DFT results

With r²SCAN, we obtain for Mg4RhPtSi2 [P-6m2] a phonon energy below which half of the resistivity at 77 K lies of 14 meV.
With r²SCAN, we obtain for SrNiGe₃ [I4mm, #107] a phonon energy below which half of the resistivity at 77 K lies of 14 meV.
Calculations on Zr₄NiP [P4/mcc, #124] with r²SCAN yield a phonon energy below which half of the resistivity at 77 K lies of 16 meV.
Calculations on Sc₂Ir₅P₂ [P4/mmm, #123] with r²SCAN yield a phonon energy below which half of the resistivity at 77 K lies of 15 meV.